Simulation summary

[r²SCAN] Al4Pd2Sr3 [C2/m, monoclinic]: bulk modulus = 49 GPa
[r²SCAN] AlBO7SiSr2 [P21, monoclinic]: bulk modulus = 123 GPa